compound  space group  method  result
GaAlO3  R32, rhombohedral  DFT (r2SCAN)  temperature derivative of the conduction band minimum energy at 300 K without thermal expansion -0.26 meV/K; zero-point renormalization of the conduction band minimum at fixed lattice parameters -212 meV; fixed-lattice ΔE_CBM(300 K) -247 meV
PbFCl-type yttrium sulfofluoride  -  DFT (r2SCAN)  slope of the VB edge energy vs. temperature at T = 300 K in a fixed cell 0.28 meV/K; zero-point shift ΔE_VBM without lattice expansion 109 meV; electron–phonon renormalisation of the valence band maximum at 300 K with fixed lattice parameters 155 meV
KNdPdO3  C2/m  DFT (r2SCAN)  temperature derivative of the conduction band minimum energy at 300 K without thermal expansion -0.15 meV/K; zero-point renormalization of the conduction band minimum at fixed lattice parameters -125 meV; fixed-lattice ΔE_CBM(300 K) -148 meV
Zn2GeSiP4  I-4, tetragonal  DFT (r2SCAN)  slope of the VB edge energy vs. temperature at T = 300 K in a fixed cell 0.10 meV/K; zero-point shift ΔE_VBM without lattice expansion 25 meV; electron–phonon renormalisation of the valence band maximum at 300 K with fixed lattice parameters 42 meV